Calculated properties

compound, space group, functional, remark, result
In2Pd3Ti, #65, r²SCAN, -, unit-cell volume (24 atoms) 406.1 Å³
NaICl2, #194, PET-OMat-S (machine-learned potential), -, unit-cell volume (Z = 2) 272.6 Å³; volume per atom 34.07 Å³
NbVN2, Pmm2, GGA-PBEsol, -, unit-cell volume 38.20 Å³; number of formula units Z 1
LaSc2In3N6, P3m1, r²SCAN+rVV10, -, unit-cell volume 155.6 Å³; number of formula units Z 1
SrAuSi3, I4mm, RPBE, -, unit-cell volume 202.2 Å³; number of atoms in the cell 10
ThPdN, #129, r²SCAN+rVV10, -, unit-cell volume 116.8 Å³; number of formula units Z 2
CdAg2GeSe2S2, #5, r²SCAN, -, unit-cell volume 393.4 Å³; number of formula units Z 2
Na5FCl4, #139, r²SCAN, -, unit-cell volume 439.4 Å³; number of atoms in the cell 20
YInO3, P63cm, r²SCAN, -, unit-cell volume (Z = 6) 420.2 Å³; volume per atom 14.01 Å³
In2O3, #14, r²SCAN, -, unit-cell volume 265.8 Å³; number of atoms in the cell 20
MnBiAgCl6, #163, r²SCAN+U+rVV10, -, unit-cell volume (Z = 2) 454.7 Å³
hexagonal-diamond Ge, #194, PBEsol+SOC, -, unit-cell volume (4 atoms) 92.56 Å³
LiBaCu4V3O13, P21/m, r²SCAN+U, -, unit-cell volume 531.1 Å³; number of formula units Z 2
IrLaNaSr2, #123, r²SCAN, -, unit-cell volume 202.5 Å³; number of atoms in the cell 5
MoTi5, #123, r²SCAN+SOC, -, unit-cell volume (6 atoms) 101.3 Å³
BiSeO, #139, DFT-LDA, -, unit-cell volume (12 atoms) 237.9 Å³; volume per atom 19.82 Å³
MoVNb2, #123, GGA-PBEsol, -, unit-cell volume 63.15 Å³; number of formula units Z 1
CaAs2O6, #162, HSEsol, -, unit-cell volume 100.7 Å³; number of atoms in the cell 9; volume per atom 11.19 Å³
AlScN2, #12, PET-OMAD-S (machine-learned potential), -, unit-cell volume 183.2 Å³; number of atoms in the cell 16; volume per atom 11.45 Å³
MgCd3S4, Pmm2, GGA-PBEsol, -, unit-cell volume 193.1 Å³; number of formula units Z 1
diamond cubic Sn, -, OFR2, -, unit-cell volume (8 atoms) 277.4 Å³; volume per atom 34.67 Å³
RhNiCa3O6, #167, PBE+U, -, unit-cell volume (hexagonal axes) 802.6 Å³; number of atoms in the cell 66; volume per atom 12.16 Å³
AuCuNa4P2, #12, r²SCAN, -, unit-cell volume 323.4 Å³; number of formula units Z 2
La4Sr3BaN4Se4, #1, r²SCAN, -, unit-cell volume 445.9 Å³; number of formula units Z 1
FeB-type CuLa, -, r²SCAN, -, unit-cell volume 196.6 Å³; number of formula units Z 4
RbAu3Al4, P4/mmm, r²SCAN, -, unit-cell volume 179.0 Å³; number of atoms in the cell 8; volume per atom 22.38 Å³
RhTi9Sc8B36, #166, r²SCAN, -, unit-cell volume (hexagonal axes) 1482 Å³; number of formula units Z 3; volume per atom 9.150 Å³
chalcopyrite InCuS2, -, r²SCAN0, -, unit-cell volume (16 atoms) 339.2 Å³
V2K2Rb2O7, #12, r²SCAN, -, unit-cell volume (Z = 2) 470.6 Å³; volume per atom 18.10 Å³
LuRh3B, Pm-3m, GGA-PBE, -, unit-cell volume (5 atoms) 72.73 Å³
GaFe8, #71, GGA-PBEsol, -, unit-cell volume (Z = 2) 198.9 Å³
AlKTe2, #122, PET-OMAD-S+D3(BJ) (machine-learned potential), doubtful: it relaxed to a cell whose proportions differ from the given one's by over 8%, unit-cell volume 519.7 Å³; number of formula units Z 4